DFT results

## orthorhombic Hf$_2$ZrGaC [Cmcm]
the bands' velocities (r2SCAN, with PBEsol's spin-orbit correction) results
r2SCAN plasma energy including any spin-orbit correction: 4.06 eV